First-principles data

crystal; space group; theory; result
C16H4F10N4; P-1; r2SCAN+rVV10; "ΔE_hull 212 meV atom⁻¹; cohesive energy (E_coh) 5.37 eV atom⁻¹; density 2.10 g cm⁻³"
Tl2HfSb2O6; C2/m; r2SCAN+rVV10; "ΔE_hull 88 meV atom⁻¹; cohesive energy (E_coh) 4.95 eV atom⁻¹; density 8.05 g cm⁻³; energy of formation including the spin-orbit interaction -1.822 eV atom⁻¹"